First-principles data

| Compound | Symmetry | Functional | Result |
|---|---|---|---|
| Zr6In3CAs2 | Cm, No. 8 | DFT-PBEsol | unit cell volume 496.7 Å³; number of formula units Z 2 |
| La4MnFeO8 | Cmmm, No. 65 | PBE+U | volume of the conventional unit cell 406.3 Å³; number of atoms in the cell 28 |